Simulation summary

We ran r2SCAN on Zn3S2F2 in I-4m2 and found that its unit cell volume (28 atoms) is 472.4 Å³.
When InGa3P4 in Amm2 is calculated with SevenNet-l3i5 (machine-learned potential), the unit cell volume is 377.0 Å³ and the number of atoms in the cell is 16.
When BaSiO3 in R-3m is calculated with rigid-ion Morse (force field), the unit cell volume (hexagonal axes) is 554.3 Å³ and the number of atoms in the cell is 45.
When Sr3Al2O6 (tristrontium aluminate) in R-3m is calculated with r2SCAN, the unit-cell volume (hexagonal axes, 99 atoms) is 1521 Å³.